Simulation summary

CaMg2MnS4 in #139, temperature: 300 K | DFT-r2SCAN | lattice thermal conductivity along the a axis 3.4 W/(m·K) | lattice thermal conductivity along the b axis 3.4 W/(m·K) | κ_lat (c axis) 2.8 W/(m·K)
Rb2Ce2MgSe6 in C2/m | r2SCAN+rVV10 | nearest-neighbour bond length d(Mg–Se) 2.79 angstrom | nearest-neighbour bond length d(Ce–Se) 2.85 angstrom | nearest-neighbour bond length d(Rb–Se) 3.43 angstrom
LiAgSe in #70 | DFT-r2SCAN | nearest-neighbour bond length d(Ag–Se) 2.49 angstrom | nearest-neighbour bond length d(Li–Se) 2.59 angstrom
La2MoO6 in #142, Mo antisite on the La site | r2SCAN with HSE06 band edges | luminescence band width at room temperature for capture of a hole by the defect with charge +2 0.67 eV
tetragonal CHN in I4mm, at 2 GPa | HSE06+D3 (remark: without LO-TO splitting) | highest optical phonon frequency at Γ 3197 cm⁻¹
yellow TlI | r2SCAN+rVV10 | Tl-projected ⟨ωph⟩ 40 cm⁻¹ | I-projected ⟨ωph⟩ 61 cm⁻¹
LiZn(111) [Fd-3m]/PbTiO3(100) [P4mm] | r2SCAN+rVV10 (remark: this method failed a lab check: work of separation) | interfacial work of separation 1.63 J/m^2
C6H14CuN4O12 in P-1 | r2SCAN+rVV10 | saturation magnetization 0.037 T
TaMo8 in #139 | the bands' velocities (r2SCAN, with PBEsol's spin-orbit correction) | r2SCAN plasma energy including any spin-orbit correction 7.01 eV
MoNi7 in #187 | SevenNet-l3i5 (machine-learned potential) | formation energy per atom -0.07 eV per atom
Gd2W4O15 in #14 | r2SCAN and HSE06 | frequency of the highest polar LO mode 1013 cm⁻¹
Ba8RhP3I4 in #166 | r2SCAN+rVV10 | formation energy per atom -1.53 eV per atom
SrCaInGa in #216 | DFT-r2SCAN | Re εr at 633 nm wavelength -11 | optical dielectric constant (imaginary part, 633 nm) 9.3
Sr3PbO4 in #221 | HSE03 | electron band mass 0.33 mₑ
high-pressure orthorhombic FeP4 | DFT-HSE06 (remark: without LO-TO splitting) | highest optical phonon frequency at Γ 545 cm⁻¹
Nb2WCo4Ag in #47, uniaxial strain ∥ [100]: +3%, transverse dimensions constant | OFR2 | calculated energy gap 0.00 eV
Cd3Te2S in #9 | r2SCAN+rVV10 | shear modulus 14 GPa | Young's modulus (Y) 39 GPa
amorphous Hf2Si2O5N2, interstitial O | DFT-HSE06 (remark: this method failed its lab check in oxides; a learned potential made the glass) | σ of ε(+1/0) − E_VBM over sites 0.30 eV | σ of ε(0/-1) − E_VBM over sites 0.61 eV | σ of ε(-1/-2) − E_VBM over sites 0.19 eV | σ of ε(0/-2) − E_VBM over sites 0.37 eV
BaO(100) [Fm-3m]/Ba3Nb2O8(01-12) [R-3m] | r2SCAN+rVV10 | interfacial work of separation 0.608 J/m^2 | minimum atom–atom distance between film and substrate 2.48 angstrom | dipole potential step across the interface -0.190 eV
LiNdTiO4 in P4/nmm | DFT-r2SCAN | largest phonon frequency in the Brillouin zone 883 cm⁻¹ | highest zone-centre LO frequency 883 cm⁻¹ | DOS-weighted average phonon frequency ωav 361 cm⁻¹ | Debye temperature θD from the average phonon frequency 693 K | largest phonon DOS gap 0 cm⁻¹ | zero-point vibrational energy 67.2 meV atom⁻¹
Tb3Ni4Si4 in Immm, (114) surface, no spin | DFT-r2SCAN | work function 3.92 eV
C4H7Al3FN2O12P3 in #2 | r2SCAN+rVV10 | elastic stiffness constant C45 0.6 GPa | elastic stiffness constant C46 -0.2 GPa | elastic stiffness constant C56 1.6 GPa
GaPOS3 in #1 | DFT-r2SCAN | largest component of the Pockels tensor 6.24 pm/V | maximum n³r 62.3 pm/V | highest n³r normalized by the relative permittivity in the field direction 7.89 pm/V
Zr2AuAl in #123 | DFT-r2SCAN | 400–700 nm absorption cross section per volume of a sphere in water in the small-particle limit 16 μm²/μm³ | 700–1350 nm absorption cross section per volume of a sphere in water in the small-particle limit 5.5 μm²/μm³